First-principles data

Compound & Symmetry & Method & Result \\
\hline
B1 gallium nitride & - & DFT (LDA) & volume of the unit cell (Z = 4) 74.57 Å³; volume per atom 9.321 Å³ \\
In2Ga5P3As4 & R3m & PET-OMAD-S (machine-learned potential) & volume of the unit cell (hexagonal axes) 970.7 Å³; number of atoms in the cell 42; volume per atom 23.11 Å³ \\
Sr13Si14O & C2/m, No. 12 & DFT (r2SCAN) & volume of the unit cell 1471 Å³; number of formula units Z 2; volume per atom 26.26 Å³ \\
Hf5Al3 & I4/mcm & GAM & volume of the unit cell 630.0 Å³; number of atoms in the cell 32 \\